First-principles data

With r2SCAN+rVV10, we obtain for Ca3AlAs3 (Pnma) a cell volume V of 679.8 Å³ and a number of atoms in the cell of 28.
With GGA-PBEsol, we obtain for K3Ag2AuAs2 (P2/c) a cell volume V (Z = 2) of 428.2 Å³.
Calculations on K2S3 (Cmc2_1) with GGA-PBEsol yield a cell volume V (Z = 4) of 517.7 Å³ and a volume per atom of 25.88 Å³.
Calculations on NbSiC2 (P-4m2) with MACE-MPA-0 (machine-learned potential) yield a cell volume V (4 atoms) of 48.71 Å³ and a volume per atom of 12.18 Å³.
With r2SCAN+rVV10, we obtain for NaSn2Cl5 (I4/mcm) a cell volume V (Z = 4) of 815.0 Å³ and a volume per atom of 25.47 Å³.
Calculations on CaPbTi2O6 (P4/mmm) with GGA-PBE yield a cell volume V (10 atoms) of 120.9 Å³.
Calculations on vacancy-ordered double perovskite Rb2ZrI6 with r2SCAN+rVV10 yield a cell volume V of 1518 Å³ and a number of atoms in the cell of 36.
With OFR2, we obtain for Pb3SnSeTe3 (P4/mmm) a cell volume V (Z = 1) of 253.9 Å³.
Calculations on LiLaTe2 (R-3m) with SevenNet-l3i5 (machine-learned potential) yield a cell volume V (hexagonal axes, 12 atoms) of 374.2 Å³.
With GGA-PBEsol, we obtain for YMn2Co2 (I4/mmm) (remark: not the ground state) a cell volume V (10 atoms) of 142.8 Å³.
With r²SCAN, we obtain for Mn3Sn2S2 (R-3m) a cell volume V (hexagonal axes, 21 atoms) of 407.4 Å³ and a volume per atom of 19.40 Å³.
Calculations on MgZnO2 (P-4m2) with GGA-PBEsol yield a cell volume V of 94.75 Å³ and a number of formula units Z of 2.
With r²SCAN, we obtain for LuOCl (P4/nmm) a cell volume V (6 atoms) of 98.10 Å³.
With r2SCAN+U, we obtain for K5Ni2O4F (P4/nmm) a cell volume V of 468.2 Å³ and a number of formula units Z of 2.
With r²SCAN, we obtain for Mg3Zr2Pt2 (R-3m) a cell volume V (hexagonal axes, 21 atoms) of 414.8 Å³.
With MACE-MPA-0 (machine-learned potential), we obtain for Nb6CuAs2 (P-62m) a cell volume V (Z = 1) of 148.6 Å³.
With vdW-DF3-opt2, we obtain for Tl2Ge6S7 (Cm) a cell volume V (Z = 2) of 663.3 Å³.
Calculations on KPt2Se3 (R-3m) with LAK yield a cell volume V (hexagonal axes, 36 atoms) of 950.4 Å³.
With r2SCAN+U, we obtain for HfVI6 (R3) a cell volume V (hexagonal axes, Z = 3) of 949.0 Å³ and a volume per atom of 39.54 Å³.
With r²SCAN, we obtain for Ge2In2STe4 (Cm) a cell volume V of 539.2 Å³ and a number of atoms in the cell of 18.
Calculations on Cd3Hg2SeTe4 (R3m) with GGA-PBEsol yield a cell volume V (hexagonal axes, 30 atoms) of 991.7 Å³ and a volume per atom of 33.06 Å³.
Calculations on LaCoBN (P4/nmm) with GGA-PBEsol yield a cell volume V (Z = 2) of 99.65 Å³.
Calculations on Ba4Au3 (C2/m) with HSE yield a cell volume V of 608.4 Å³ and a number of formula units Z of 2.
Calculations on ZrSnPt3Se10 (P3m1) with GFN1-xTB (tight binding) (remark: doubtful: it relaxed to a cell whose proportions differ from the given one's by over 8%) yield a cell volume V of 300.2 Å³ and a number of atoms in the cell of 15.